DFT results

| formula | symmetry | method | remark | result |
|---|---|---|---|---|
| intermetallic TaIr$_2$ | No. 63 | PET-OMat-S (machine-learned potential) | - | cell volume V 187.1 Å³; number of formula units Z 4; volume per atom 15.59 Å³ |
| Ni$_3$PtN (nickel platinum nitride) | No. 221 | r2SCAN | - | cell volume V (5 atoms) 53.65 Å³ |
| ThTi$_2$O$_6$ (thorium titanium oxide) | No. 15 | r2SCAN | - | cell volume V (Z = 4) 438.1 Å³ |
| intermetallic TiNb$_3$ | No. 123 | PET-OMAD-S (machine-learned potential) | - | cell volume V (Z = 1) 68.70 Å³ |
| BaSrLa$_2$Cu$_2$S$_6$ | No. 38 | PBEsol | - | cell volume V 563.5 Å³; number of atoms in the cell 24 |
| MgPt$_3$O$_6$ (magnesium platinum oxide) | No. 65 | r2SCAN | - | cell volume V (20 atoms) 224.0 Å³; volume per atom 11.20 Å³ |
| Li7Fe2O2Cl9 | Immm | r2SCAN | - | cell volume V 672.4 Å³; number of formula units Z 2 |
| intermetallic PaSc$_2$Fe$_2$ | No. 71 | r2SCAN | - | cell volume V 179.5 Å³; number of atoms in the cell 10 |
| Ag2SnSbS4 | P2/m | PET-OMat-S (machine-learned potential) | - | cell volume V (Z = 1) 169.7 Å³; volume per atom 21.21 Å³ |
| HfIr2Pt | P-3m1 | r2SCAN | - | cell volume V (Z = 3) 185.8 Å³; volume per atom 15.48 Å³ |
| Ga7Al7BiAs13 | R3 | r²SCANh | - | cell volume V (hexagonal axes, Z = 3) 1950 Å³; volume per atom 23.21 Å³ |
| Heusler VMn$_2$Al | - | BLYP | doubtful | cell volume V 202.5 Å³; number of atoms in the cell 16 |